First-principles data

CTe2 (P63/mmc)
functional: r²SCAN+rVV10
volume: 20.8 Å3/atom